Computed values

r2SCAN meta-GGA run on orthorhombic HfTa₂Ru (space group Immm) finished: ΔE_hull = 74 meV atom⁻¹, cohesion energy = 7.51 eV atom⁻¹, D(E_F) = 0.45 per eV per atom, band value of the electronic specific heat coefficient = 4.24 mJ/(mol K²), calculated density = 15.21 g/cm3, formation energy per atom including spin-orbit coupling = -0.368 eV atom⁻¹
r2SCAN meta-GGA run on monoclinic AgPtO₂ (space group P2/m) finished: phonon entropy S_ph(50 K) = 17.2 J/(mol K), phonon entropy S_ph(100 K) = 40.0 J/(mol K), phonon entropy S_ph(200 K) = 76.4 J/(mol K), phonon entropy S_ph(298 K) = 105.2 J/(mol K), phonon entropy S_ph(600 K) = 166.0 J/(mol K), phonon entropy S_ph(1000 K) = 214.8 J/(mol K)
PBEsol+DMFT run on Mn6CoNi (space group P-6m2) finished: electronic specific-heat coefficient γ = 39.232 mJ/(mol K²)
r2SCAN meta-GGA run on Co3In2O8 (space group C2/m) finished: ΔE_hull = 7 meV atom⁻¹, cohesion energy = 4.68 eV atom⁻¹, D(E_F) = 0.25 per eV per atom, band value of the electronic specific heat coefficient = 7.5 mJ/(mol K²), calculated density = 6.58 g/cm3
PBEsol+DMFT run on orthorhombic Mn₅Pt (space group Cmmm), +1.12% shear strain between [001] and [100] finished: electronic specific-heat coefficient γ = 68.82 mJ/(mol K²)
r2SCAN meta-GGA run on tetragonal Hf₂TaSi₂ (space group P4/mbm) finished: ΔE_hull = 0.0 meV atom⁻¹, cohesion energy = 6.84 eV atom⁻¹, D(E_F) = 0.31 per eV per atom, band value of the electronic specific heat coefficient = 3.70 mJ/(mol K²), calculated density = 11.54 g/cm3, formation energy per atom including spin-orbit coupling = -0.845 eV atom⁻¹
PBEsol+DMFT run on monoclinic Ca₃RhCu (space group P2₁/m) finished: electronic specific-heat coefficient γ = 3.450 mJ/(mol K²)
r²SCAN, harmonic, at constant volume run on MgAl2SiN4 (space group Pc) finished: harmonic heat capacity C_V at 298 K (r2SCAN) = 119.2 J/(mol K)
PBEsol+DMFT run on tetragonal MnCoNbSi₂ (space group I4̄m2), on the lattice of MnCoZrSi2 finished: electronic specific-heat coefficient γ = 60.75 mJ/(mol K²)
r2SCAN meta-GGA run on orthorhombic La₂Pt₄Al₅ (space group Fmmm) finished: ΔE_hull = 84 meV atom⁻¹, cohesion energy = 5.49 eV atom⁻¹, D(E_F) = 0.34 per eV per atom, band value of the electronic specific heat coefficient = 8.7 mJ/(mol K²), calculated density = 9.28 g/cm3, formation energy per atom including spin-orbit coupling = -1.061 eV atom⁻¹
r²SCAN+rVV10 run on amorphous Ta60Zr40 oxide (remark: a learned potential made the glass) finished: S_vib(300 K) = 2.37 k_B per atom, zero-point vibrational energy = 70.6 meV atom⁻¹
PET-OMat, harmonic, on a structure that the potential relaxed and DFT didn't run on triclinic Cr₂VO₅ (space group P1̄) finished: upper-to-lower edge frequency ratio of the lowest phonon band gap (machine-learning potential, 1 if no gap) = 1, E_ZP (ML potential) = 73.8 meV atom⁻¹, vibrational contribution to the entropy at T = 298 K (ML potential) = 120.0 J/(mol K)
PBEsol+DMFT run on orthorhombic Mg₂RuZn (space group Imm2) finished: electronic specific-heat coefficient γ = 5.068 mJ/(mol K²)
r²SCAN, harmonic run on defect chalcopyrite HgGa₂S₄ (space group I4̄), element: Hg finished: ratio of upper to lower edge energy of the lowest-energy phonon gap with the r2SCAN meta-GGA (taken as 1 if gapless) = 1.19, zero-point energy (ZPE) calculated with r2SCAN = 38.7 meV atom⁻¹, vibrational contribution to the entropy at 298 K using the r²SCAN functional = 224.0 J/(mol K), average vibrational frequency of Hg (r2SCAN) = 59 cm⁻¹, Hg-sublattice mean force constant at the r2SCAN level = 71 N/m, single-axis r.m.s. atomic displacement √⟨u²⟩ of Hg at T = 0 K (r2SCAN meta-GGA) = 0.0432 angstrom
r2SCAN meta-GGA run on tetragonal Sr₂AgGa₃Al₄ (space group P4̄m2) finished: ΔE_hull = 21 meV atom⁻¹, cohesion energy = 3.32 eV atom⁻¹, D(E_F) = 0.24 per eV per atom, band value of the electronic specific heat coefficient = 5.7 mJ/(mol K²), calculated density = 4.70 g/cm3
r2SCAN meta-GGA run on rhombohedral KLi₂Ga₂Ge₂ (space group R3̄m) finished: ΔE_hull = 2 meV atom⁻¹, cohesion energy = 2.83 eV atom⁻¹, D(E_F) = 0.17 per eV per atom, band value of the electronic specific heat coefficient = 2.87 mJ/(mol K²), calculated density = 3.90 g/cm3
PBEsol+DMFT run on hexagonal Nb₂ZnC (space group P6₃/mmc) finished: electronic specific-heat coefficient γ = 2.628 mJ/(mol K²)
PET-OMAD-S (machine-learned potential) run on fluorite-type PtAl₂ finished: linear CTE α_avg (300 K) = 8.027 10⁻⁶/K, Grüneisen parameter at 300 K = 1.455, C_p at 300 K = 68.64 J/(mol K), entropy at 298.15 K = 86.52 J/(mol K)
r2SCAN meta-GGA run on Rh5AuIn4 (space group P4/mmm) finished: ΔE_hull = 38 meV atom⁻¹, cohesion energy = 4.41 eV atom⁻¹, D(E_F) = 0.38 per eV per atom, band value of the electronic specific heat coefficient = 9.0 mJ/(mol K²), calculated density = 11.92 g/cm3, formation energy per atom including spin-orbit coupling = -0.390 eV atom⁻¹
PBEsol+DMFT run on monoclinic Co₂Ag₃Cu₂ (space group C2/m) finished: electronic specific-heat coefficient γ = 133.70 mJ/(mol K²)
r2SCAN meta-GGA run on tetragonal Zr₁₀AlSnSb₄ (space group I422) finished: ΔE_hull = 0.0 meV atom⁻¹, cohesion energy = 5.38 eV atom⁻¹, D(E_F) = 0.59 per eV per atom, band value of the electronic specific heat coefficient = 22.2 mJ/(mol K²), calculated density = 7.32 g/cm3, formation energy per atom including spin-orbit coupling = -0.757 eV atom⁻¹
r2SCAN meta-GGA run on orthorhombic ScZr (space group Pmmn) finished: ΔE_hull = 20 meV atom⁻¹, cohesion energy = 4.85 eV atom⁻¹, D(E_F) = 1.35 per eV per atom, band value of the electronic specific heat coefficient = 6.34 mJ/(mol K²), calculated density = 4.72 g/cm3
PBEsol+DMFT run on WMoIrPt (space group Pmmm) finished: electronic specific-heat coefficient γ = 5.904 mJ/(mol K²)
r2SCAN meta-GGA run on cubic LuScNi₄ (space group F4̄3m) finished: ΔE_hull = 1 meV atom⁻¹, cohesion energy = 4.97 eV atom⁻¹, D(E_F) = 0.59 per eV per atom, band value of the electronic specific heat coefficient = 8.34 mJ/(mol K²), calculated density = 9.09 g/cm3